Computed values

PBE+U predicts that Al7 Eu1 Zn3 in R3̄c (remark: another spin order may be lower) has a net magnetic moment of 7.11 μB per formula unit.
r2SCAN+rVV10 predicts that CdInSbTe in I212121 has a magnetic moment per formula unit of 0.00 μB.
r2SCAN predicts that Fe1 Ga2 Mn1 Ni4 in P4/mmm has a total magnetic moment of 8.95 μB/formula unit.
PBE gives Mn2SeTe in P-4m2 (remark: not the ground state) a magnetic moment of 9.97 μB per formula unit.
HSE06 gives Nb1 O7 Sb3 in P1̄ a total spin moment of 0.00 μB per formula unit.
PBEsol gives Ir19 La5 P12 in P6̄2m a net moment of 0.00 μB/formula unit.
r2SCAN gives Zn3In2N4 in C2221 a magnetic moment of 0.00 μB/formula unit.
r2SCAN gives Fe1 Mn1 Ni2 Pt2 in P2 a total magnetic moment per formula unit of 0.00 μ_B.
LDA predicts that Hf2 Se6 V1 in R3̄ (remark: another spin order may be lower) has a total magnetic moment per formula unit of 1.13 μ_B.
r2SCAN gives Ir1 O4 Sc1 in P2₁/c a magnetic moment per formula unit of 0.00 μB.
r2SCAN+rVV10 gives Li4Br3Cl in R-3m a magnetic moment of 0.00 μB per formula unit.
r2SCAN+D4 gives Ge1 Se3 Tb1 in P2₁/c (remark: 4f moments left out) a total magnetic moment per formula unit of 0.00 μB.
PBE gives Co2 Ge1 in Pnma a magnetic moment per formula unit of 1.22 μB.
r2SCAN gives O7 Sc5 in C2/m a net magnetic moment of 0.00 μB per formula unit.
r2SCAN predicts that Sb1 V1 in Cmcm has a net moment per formula unit of 0.00 μB.
r2SCAN+rVV10 gives Ni4 Sn2 Sr1 in I4/mcm a net magnetic moment of 0.00 μB/formula unit.